Simulation summary

| compound | space group | functional | remark | conventional cell volume (10 atoms) [Å³] |
|---|---|---|---|---|
| BiCdClO2 | #11 | B3LYP | it relaxed far from the starting structure | 215.9 |